First-principles data

[r²SCAN+U] (1 0 0)-oriented δ-UO3 surface, on: cation: cation-site CO adsorption energy = -0.50 eV, cation-site H2O adsorption energy = -1.04 eV, adsorption energy difference (CO minus H2O) at a metal or metalloid cation site = 0.54 eV
[r²SCAN+U] RbUO3 (Pm-3m), (100) surface, on: cation: cation-site CO adsorption energy = -0.45 eV